Q: What does r²SCAN shifted to the HSE06 gap give for RuKCs2O4 [I-4]?
A: The calculated onset above band gap is 0.06 eV, the onset of direct absorption at 10 per μm is 2.59 eV, the direct absorption at 589 nm is 0.00 per μm and the efficiency of an ideal solar cell 0.5 μm thick by direct absorption is 11.6 %.

Q: What does r²SCAN+rVV10 shifted to the HSE06 gap give for Tl3Cd2I7 [Pbam]?
A: The calculated onset above band gap is 0.74 eV, the onset of direct absorption at 10 per μm is 3.78 eV, the direct absorption at 589 nm is 0.00 per μm and the efficiency of an ideal solar cell 0.5 μm thick by direct absorption is 2.8 %.

Q: What does r²SCAN shifted to the HSE06 gap + SOC give for SnBi2Se4 [Cmcm]?
A: The calculated onset above band gap is 0.26 eV, the onset of direct absorption at 10 per μm is 1.14 eV, the direct absorption at 589 nm is 56 per μm and the efficiency of an ideal solar cell 0.5 μm thick by direct absorption is 6.8 %.

Q: What does r²SCAN+rVV10 shifted to the HSE06 gap give for La2PbAt2 [P-3m1]?
A: The calculated onset above band gap is 0.25 eV, the onset of direct absorption at 10 per μm is 0.80 eV, the direct absorption at 589 nm is 19 per μm and the efficiency of an ideal solar cell 0.5 μm thick by direct absorption is 11.1 %.

Task: estimate the r²SCAN+rVV10 shifted to the HSE06 gap result for NdPSe4 [P-1] (remark: 4f levels left out).
Answer: calculated onset above band gap 0.46 eV, onset of direct absorption at 10 per μm 3.09 eV, direct absorption at 589 nm 0.41 per μm and efficiency of an ideal solar cell 0.5 μm thick by direct absorption 13.6 %

Task: estimate the r²SCAN+rVV10 shifted to the HSE06 gap result for lead(II) oxide [I4/m].
Answer: calculated onset above band gap 0.41 eV, onset of direct absorption at 10 per μm 2.92 eV, direct absorption at 589 nm 0.00 per μm and efficiency of an ideal solar cell 0.5 μm thick by direct absorption 10.4 %

Q: What does r²SCAN shifted to the HSE06 gap give for Ga2ScBa3O8 [C2/m]?
A: The calculated onset above band gap is 0.33 eV, the onset of direct absorption at 10 per μm is 2.91 eV, the direct absorption at 589 nm is 0.00 per μm and the efficiency of an ideal solar cell 0.5 μm thick by direct absorption is 9.0 %.

Q: What does r²SCAN+rVV10 shifted to the HSE06 gap give for Sr2Sb2S5 [Ima2]?
A: The calculated onset above band gap is 0.20 eV, the onset of direct absorption at 10 per μm is 2.11 eV, the direct absorption at 589 nm is 9.8 per μm and the efficiency of an ideal solar cell 0.5 μm thick by direct absorption is 27.1 %.